Simulation summary

r2SCAN meta-GGA gives NpPt3 (P63/mmc) a net magnetic moment μ of 0.01 μ_B/atom.
HSE06+D3(BJ) gives In3GaSe4I4 (P1) an atomic volume of 31.9 Å3/atom.
r2SCAN meta-GGA predicts that VCuZn (Cmme) has a bulk resistivity times mean free path along the axis where the product is largest of 16.0 ×10⁻¹⁶ Ω m².
r2SCAN meta-GGA gives MgMn6Sn6 (P6/mmm) a distance between the nearest manganese and tin atoms of 2.78 angstrom and a distance between the nearest magnesium and tin atoms of 2.97 angstrom.
r2SCAN+rVV10 shifted to the HSE06 gap predicts that C14H12CdN4O5S2 (C2/c) has a refractive index in the long-wavelength limit of 1.80, an ε∞ of 3.22, an index of refraction n for 589 nm light of 1.85, a long-wavelength Δn of 0.373, a double refraction for 589 nm light of 0.409 and an Abbe value of 21.
HSE06 hybrid DFT gives Cd4HgS3Te2 (Cm) a theoretical band-gap energy of 0.97 eV.
r2SCAN meta-GGA predicts that CaCuGe3 (C2/m) has an avg. Im ε_inter for λ from 800 to 2500 nm of 33.
r2SCAN meta-GGA predicts that CsLiZrS3 (Cmcm) has a zz component of the Cs electric-field-gradient tensor in its principal axis system of 9.98 ×10²¹ V/m², an asymmetry parameter of the electric field gradient at Cs of 0.30, a Cs NQCC (absolute value) of 0.828 MHz, a highest ν_NQR(Cs) of 0.176 MHz, a zz component of the Li electric-field-gradient tensor in its principal axis system of -0.029 ×10²¹ V/m² and an asymmetry parameter of the electric field gradient at Li of 0.75.
r2SCAN+rVV10 gives Cs2SiTe2Se (C2/m) a formation energy per atom of -0.96 eV atom⁻¹.
r2SCAN+rVV10 predicts that OsCl6 (P-31m) has a magnitude of ms(Os) with SOC of 1.03 μ_B and a net spin magnetisation including spin-orbit coupling of 1.87 μB per formula unit.
r2SCAN meta-GGA gives La2Ag5Zn5 (Pmmm) a volume-normalized absorption cross section of a small nanosphere in water (400–700 nm) of 26 μm²/μm³ and a volume-normalized absorption cross section of a small nanosphere in water (700–1350 nm) of 3.9 μm²/μm³.
r2SCAN with spin–orbit coupling predicts that conduction electrons in MgBeTe2 (P-4m2) has a maximum power factor per unit relaxation time (PF/τ) at 300 K of 12 ×10¹⁰ W/(m K² s), a maximum power factor per unit relaxation time (PF/τ) at 600 K of 33 ×10¹⁰ W/(m K² s) and a maximum power factor per unit relaxation time (PF/τ) at 900 K of 73 ×10¹⁰ W/(m K² s).